Calculated properties

With DFT-r2SCAN, we obtain for Sr6LiMgIn4 (C2/m) a minimum first-shell distance around In of 3.457 Å and a maximum first-shell In–neighbour separation r_max of 3.570 Å.